First-principles data

r2SCAN+D4 run on rhombohedral Li1 N1 Se1 Th1 (R3̄m) finished: lowest q = 0 optical phonon frequency ν_opt (minus sign if imaginary) = 83.61 cm^-1, ε∞ (isotropic average) = 6.115, mean long-wavelength refractive index = 2.473, optical birefringence (extraordinary minus ordinary) = -0.042
DFT-r2SCAN run on monoclinic Cd2 Cs2 Po2 S1 (C2/m), +2% axial strain in the [001] direction finished: lowest q = 0 optical phonon frequency ν_opt (minus sign if imaginary) = 32.38 cm^-1
DFT-HSE06 run on TaPd6Al (P4/mmm) finished: lowest q = 0 optical phonon frequency ν_opt (minus sign if imaginary) = 99.30 cm^-1
DFT-HSE06 run on rhombohedral Ca1 Mn1 O6 Si2 (R3̄), -2% axial strain in the [112̄0] direction finished: lowest q = 0 optical phonon frequency ν_opt (minus sign if imaginary) = 134.3 cm^-1
DFT-PBEsol run on orthorhombic Ca1 Ge1 (Cmcm), +3% (001) biaxial strain finished: lowest q = 0 optical phonon frequency ν_opt (minus sign if imaginary) = 79.05 cm^-1
DFT-HSE06 run on orthorhombic Mo4 Nb1 W1 (Cmmm) finished: lowest q = 0 optical phonon frequency ν_opt (minus sign if imaginary) = 158.8 cm^-1
rVV10 run on monoclinic Ge1 Pb1 S6 Se2 Zr2 (Cm), pressurized to 3 GPa finished: lowest q = 0 optical phonon frequency ν_opt (minus sign if imaginary) = 37.96 cm^-1
DFT-PBEsol run on MgLaZn2Ge2 (P-3m1) finished: lowest q = 0 optical phonon frequency ν_opt (minus sign if imaginary) = 70.97 cm^-1, 300 K lattice-scattering resistivity in the basal plane = 20.56 μΩ-cm, phonon contribution to the c-axis resistivity at 300 K = 62.37 μΩ-cm, λ = 0.548, electronic mean free path at T = 300 K = 6.194 nm
PET-OMat-S (machine-learned potential) run on tetragonal Co1 Si1 Ta4 (I422), +0.8% axial strain in the [110] direction finished: lowest q = 0 optical phonon frequency ν_opt (minus sign if imaginary) = 71.72 cm^-1
DFT-PBEsol run on rhombohedral Al2 In3 P2 Sb3 (R3m), -3% (0001) biaxial strain finished: lowest q = 0 optical phonon frequency ν_opt (minus sign if imaginary) = 26.44 cm^-1
DFT-HSE06 run on orthorhombic Ba1 In4 S4 Se4 Sr1 (C222), pressurized to 4 GPa finished: lowest q = 0 optical phonon frequency ν_opt (minus sign if imaginary) = 39.44 cm^-1
DFT-PBEsol run on CdZn2S2Se (Cmc21) finished: lowest q = 0 optical phonon frequency ν_opt (minus sign if imaginary) = 49.19 cm^-1